Calculated properties

Crystal & Symmetry & Functional & Result \\
\hline
Pr-Ni compound PrNi₅ & P6/mmm & r²SCAN & imaginary part of the interband dielectric function at 3 eV 11; imaginary part of the interband dielectric function at 5 eV 7.0 \\
La-Pt-Sn compound LaPt₃Sn & I4mm & r²SCAN & imaginary part of the interband dielectric function at 3 eV 12; imaginary part of the interband dielectric function at 5 eV 6.4 \\
strontium gold germanide (SrAu₁₁Ge) & C2/m & r²SCAN & imaginary part of the interband dielectric function at 3 eV 9.0; imaginary part of the interband dielectric function at 5 eV 5.2 \\
YRu4P2 & P42/mnm & r²SCAN & imaginary part of the interband dielectric function at 3 eV 18; imaginary part of the interband dielectric function at 5 eV 8.1 \\
Au-In-Ga compound Au₃InGa₂ & P2₁/m & r²SCAN & imaginary part of the interband dielectric function at 0.5 eV 124; imaginary part of the interband dielectric function at 0.75 eV 69; imaginary part of the interband dielectric function at 1 eV 45; imaginary part of the interband dielectric function at 1.25 eV 31; imaginary part of the interband dielectric function at 1.5 eV 24; imaginary part of the interband dielectric function at 2 eV 20 \\
MoMnCo2 & Fm-3m & r²SCAN & imaginary part of the interband dielectric function at 3 eV 26; imaginary part of the interband dielectric function at 5 eV 8.2 \\
Zr-Ni-Pt-In compound ZrNiPtIn & F4̄3m & r²SCAN & imaginary part of the interband dielectric function at 3 eV 12; imaginary part of the interband dielectric function at 5 eV 8.1 \\
Ca-La-Pt compound Ca₂LaPt₂ & P2₁/m & r²SCAN & imaginary part of the interband dielectric function at 0.5 eV 50; imaginary part of the interband dielectric function at 0.75 eV 39; imaginary part of the interband dielectric function at 1 eV 32; imaginary part of the interband dielectric function at 1.25 eV 24; imaginary part of the interband dielectric function at 1.5 eV 17; imaginary part of the interband dielectric function at 2 eV 11 \\
AuScSnTe3 & Cmcm & r2SCAN+rVV10 & imaginary part of the interband dielectric function at 0.5 eV 0.59; imaginary part of the interband dielectric function at 0.75 eV 2.0; imaginary part of the interband dielectric function at 1 eV 4.9; imaginary part of the interband dielectric function at 1.25 eV 7.8; imaginary part of the interband dielectric function at 1.5 eV 11; imaginary part of the interband dielectric function at 2 eV 24 \\
Ba-Ag-Ga compound Ba₂AgGa₂ & C2/m & r²SCAN & imaginary part of the interband dielectric function at 3 eV 6.9; imaginary part of the interband dielectric function at 5 eV 5.1 \\
Hf-Pt-Ga compound HfPt₂Ga₂ & Pmmn & r²SCAN & imaginary part of the interband dielectric function at 0.5 eV 28; imaginary part of the interband dielectric function at 0.75 eV 33; imaginary part of the interband dielectric function at 1 eV 35; imaginary part of the interband dielectric function at 1.25 eV 27; imaginary part of the interband dielectric function at 1.5 eV 25; imaginary part of the interband dielectric function at 2 eV 19 \\
β1-trinickel silicide & - & r²SCAN & imaginary part of the interband dielectric function at 0.5 eV 19; imaginary part of the interband dielectric function at 0.75 eV 31; imaginary part of the interband dielectric function at 1 eV 55; imaginary part of the interband dielectric function at 1.25 eV 86; imaginary part of the interband dielectric function at 1.5 eV 55; imaginary part of the interband dielectric function at 2 eV 30 \\